Calculated properties

1. trigonal Al2YSi2 (space group P-3m1, no. 164): r2SCAN density 3.30 g/cm³, energy above competing phases -12 meV/atom, cohesive energy 4.54 eV/atom, states at Fermi level 0.31 per eV per atom
2. film of CuRhO2(10-14) (R-3m) on BAs(110) (F-43m): r²SCAN+rVV10 shortest distance across 1.37 Å
3. Li4AgCrCl8 (space group Cmmm): r²SCAN+U field gradient Vzz (Li) 0.016 ×10²¹ V/m², field gradient's asymmetry (Li) 0.51, quadrupole coupling size (Li) 0.016 MHz, highest NQR line (Li) 0.008 MHz, field gradient Vzz (Ag) 3.25 ×10²¹ V/m², field gradient's asymmetry (Ag) 0.12
4. rhombohedral Er3HoLi4S8 (space group R-3m, no. 166): r2SCAN (remark: 4f levels left out) theoretical band gap 2.39 eV